Computed values

With DFT-r2SCAN, we obtain for monoclinic LiBi4Ta3O14 (space group C2/c) an avg. NN distance at the Ta site (6 neighbors) of 1.993 Å.